Formula	Symmetry	System	Theory	Result
WPt3	P4/mmm, No. 123	-	r²SCAN	enthalpy of formation -0.23 eV per atom
copper iron diselenide	P-42m, No. 111	-	r²SCAN	lattice vibrational free energy at 50 K 28 meV/atom; lattice vibrational free energy at 100 K 23 meV/atom; lattice vibrational free energy at 200 K 1 meV/atom; lattice vibrational free energy at 298 K -31 meV/atom; lattice vibrational free energy at 600 K -175 meV/atom; lattice vibrational free energy at 1000 K -425 meV/atom
HgAsSb	P3m1, No. 156	-	r²SCAN	a-axis lattice constant 4.033 Å; length of lattice vector c 5.775 Å; mass density 8.109 g/cm^3; average nearest-neighbor distance 2.868 Å; d_min(Hg–first shell) 3.123 Å; largest Hg–ligand distance in the first coordination shell 3.238 Å
MgZrBi	P4/nmm, No. 129	-	PBEsol+SOC	phonon energy at which the cumulative resistivity at 77 K reaches 50% of its total 16 meV
MnPd4Sb	C2/m, No. 12	recoil-free γ-ray resonance absorption by antimony-121	r²SCAN	Sb isomer shift relative to InSb 1.97 mm/s; electric quadrupole interaction parameter eQV_zz for antimony -1.64 mm/s; main component Vzz of the EFG tensor at Sb 3.73 ×10²¹ V/m²; η of the EFG at Sb 0.39
NbMo15	Pm-3m, No. 221	-	r²SCAN	shear modulus G 122 GPa; elastic modulus (E) 317 GPa; transverse contraction ratio 0.30; mass density 10.1 g/cm^3; hydrostatic bulk modulus 267 GPa; universal anisotropy index (5G_V/GR + KV/KR − 6) 0.29
cadmium pyroantimonate	Fd-3m, No. 227	-	r²SCAN	shear modulus G 93.9 GPa; elastic modulus (E) 240 GPa; transverse contraction ratio 0.28; mass density 7.06 g/cm^3; hydrostatic bulk modulus 178 GPa; universal anisotropy index (5G_V/GR + KV/KR − 6) 0.01
InAl3As2Sb2	R3m, No. 160	+3% biaxial strain in the (0001) plane, other dimensions held	r²SCAN	lowest optical-branch frequency at the BZ center (negative for an imaginary mode) 43.49 1/cm
EuSnF7	P21	-	r2SCAN and HSE06	elastic constant C44 26.1 GPa; elastic constant C55 24.4 GPa; elastic constant C66 75.2 GPa; elastic constant C15 12.3 GPa; elastic constant C25 16.3 GPa; elastic constant C35 -5.2 GPa
ZrCoBi	F-43m, No. 216	Sn substituting for Bi (SnBi)	r2SCAN with HSE06 band edges	(0/-1) thermodynamic transition level above the valence band edge 0.02 eV; (0/-1) thermodynamic transition level below the conduction band edge 1.30 eV
Fe5Co3Ni2	P2/m, No. 10	-	r²SCAN	enthalpy of formation -0.14 eV per atom
Ba2Bi4Sb	I4/mmm, No. 139	-	r2SCAN+rVV10	Im ε_inter at ħω = 3 eV 5.4; Im ε_inter at ħω = 5 eV 4.6